{"compound": "rhombohedral LuLaN2", "space_group": "R-3m", "method": "HSEsol", "total magnetic moment [μB per formula unit]": 0.00}
{"compound": "LaYGeBr2", "space_group": "R3m", "method": "DFT-r2SCAN", "total magnetic moment [μB per formula unit]": 0.00}